Compound, Symmetry, System, Theory, Result
SnSrSiS4, "P2_1/m, no. 11", electron carriers, HSE06+SOC, peak relaxation-time-normalized power factor at 300 K 11 ×10¹⁰ W/(m K² s); peak relaxation-time-normalized power factor at 600 K 21 ×10¹⁰ W/(m K² s); peak relaxation-time-normalized power factor at 900 K 28 ×10¹⁰ W/(m K² s)
TaBaKS4, "P2_1/m, no. 11", -, r2SCAN+rVV10, shear elastic modulus 9.0 GPa; Young's modulus of elasticity 23.6 GPa; Poisson's ratio σ 0.31; volumetric mass density 3.91 g/cm3; bulk modulus under hydrostatic loading 19.8 GPa; A^U 1.6
wurtzite aluminium arsenide, -, vanadium-on-aluminum substitution, r2SCAN with HSE06 band edges, number of unpaired electrons per defect of charge +1 1; number of unpaired electrons per defect of charge 0 2; number of unpaired electrons per defect of charge -1 3
Nb2RbPS10, "Pc, no. 7", -, DFT (r2SCAN), 46 component of the elastic stiffness tensor in Voigt notation -2.4 GPa
CsFeCl3·2H2O, Pcca, -, r2SCAN+U, formation enthalpy -1.38 eV atom⁻¹
VInNa2Br6, "P1, no. 1", -, r2SCAN+U+rVV10, formation enthalpy -1.23 eV atom⁻¹
Au9AgMn2, "P4/mmm, no. 123", -, DFT (r2SCAN), DOS at EF 0.35 per eV per atom
V2TiC2, -, "(11-20) slab, about 7 Å thick (on the ordered crystal's own axes), with Mo for the outermost Ti", DFT (PBEsol), electronic density of states near the Fermi level (within about 0.2 eV) 0.713 states/eV per atom; degree of spin polarisation around EF 7.69 %; max. atomic spin moment ms 0.291 Bohr magnetons